Computed values

r2SCAN run on LiCrS2 (P-3m1), at 600 K finished: lattice thermal conductivity (a) = 6.0 W/(m K), lattice thermal conductivity (b) = 6.0 W/(m K), lattice thermal conductivity (c) = 1.3 W/(m K)
PBEsol run on orthorhombic intermetallic Ag₃Cu₃Ga₂ (Pmmm) finished: bulk modulus = 127 GPa
r2SCAN run on HoAlO3 (Pnma) finished: electron Frohlich coupling = 3.38, electron polaron binding = 276 meV, hole Frohlich coupling = 3.98, hole polaron binding = 329 meV, hole polaron mass = 6.8 m_e
HSE06 run on tetragonal LuScCu₄O₈ (lutetium scandium copper oxide) (I4̄) finished: volume = 10.2 Å³/atom
r2SCAN run on HfPt2Cu (I4/mmm) finished: wavelength (dip in reflectance) = 600 nm, reflectance (dip in reflectance) = 48 %
MACE-MPA-0 (machine-learned potential) run on tetragonal ordered Cd₀.₂Zn₀.₈S₀.₂Te₀.₈ (I4̄) finished: bulk modulus = 45 GPa
HSE06 run on M'-GdTaO₄, -2% biaxial strain parallel to (001) finished: calculated band gap = 5.74 eV
r2SCAN+rVV10 shifted to the HSE06 gap run on GeTe2 (I-42d) finished: refractive index at long wavelengths = 3.27, electronic permittivity = 10.7, refractive index at 589 nm = 3.90, birefringence at long wavelengths = 0.026, birefringence at 589 nm = 0.302, onset of direct absorption at 1 per μm = 1.76 eV
PBEsol+SOC run on monoclinic intermetallic Ti₂Ag₃ (C2/m) finished: net moment = 0.46 μB/atom
r2SCAN run on CuRh2Se4 (Fd-3m) finished: bulk modulus = 101 GPa
r2SCAN+rVV10 run on Eu2Cd2As3 (C2/m) finished: interband ε2 (0.5 eV) = 15, interband ε2 (0.75 eV) = 9.1, interband ε2 (1 eV) = 7.7, interband ε2 (1.25 eV) = 4.4, interband ε2 (1.5 eV) = 4.9, interband ε2 (2 eV) = 7.7
r2SCAN run on orthorhombic intermetallic CoAl₂ (Fddd) finished: states at the Fermi level = 0.50 per eV per atom